First-principles data

| Formula | Space group | Case | Theory | Strain normal to the (010) plane [%] |
|---|---|---|---|---|
| monoclinic ordered Cd0.5Hg0.5S | C2 | -1.2% isotropic strain within the (010) plane | DFT (r2SCAN) | 1.085 |